wurtsalt ZnZrN2 (P3m1); r²SCANh; unit-cell volume (4 atoms) 48.92 Å³
RuMgO4 (I41md, tetragonal); r²SCAN; volume of the conventional unit cell (Z = 4) 256.1 Å³
InSr3 (Fm-3m, cubic); PET-MAD-S 1.6 (machine-learned potential); unit cell volume 630.2 Å³; number of formula units Z 4
InPt2Eu2 (C2/c, monoclinic); PBE; unit cell volume (Z = 4) 483.4 Å³
rock-salt indium arsenide (Fm-3m, cubic); GFN1-xTB (tight binding); unit cell volume 156.1 Å³; number of atoms in the cell 8; volume per atom 19.51 Å³
YLi2RbF6 (Pmc21, orthorhombic); r²SCAN; conventional cell volume 267.8 Å³; number of formula units Z 2
TaCoSn2O6 (Fm-3m, cubic); PBEsol; conventional cell volume (Z = 4) 464.1 Å³
CrW4Ti2Ta (C2/m, monoclinic); PET-OMat-S (machine-learned potential); volume of the conventional unit cell 253.7 Å³; number of atoms in the cell 16; volume per atom 15.86 Å³
Pa2BaO6 (P4/mmm, tetragonal); r²SCAN; cell volume V 163.6 Å³; number of atoms in the cell 9
Fe2SiO4 (R3m); r²SCAN; unit cell volume (hexagonal axes, 42 atoms) 411.6 Å³
ScTaCoRu (P4mm); r²SCAN; cell volume (4 atoms) 62.52 Å³; volume per atom 15.63 Å³
Cu3MnBa2Sb4 (P-4m2, tetragonal); PBE; cell volume V 253.1 Å³; number of atoms in the cell 10; volume per atom 25.31 Å³
AlGa2BSb4 (P3m1, trigonal); PBEsol; volume of the unit cell (Z = 1) 207.1 Å³
Pb2CuO3 (Immm); PBEsol; cell volume V 177.7 Å³; number of atoms in the cell 12
Ta5Ge3 (I4/mcm, tetragonal); PET-OMAD-S (machine-learned potential); unit cell volume (32 atoms) 519.1 Å³; volume per atom 16.22 Å³
Mg3SeS2 (P-3m1, trigonal); HSEsol; cell volume (Z = 1) 108.8 Å³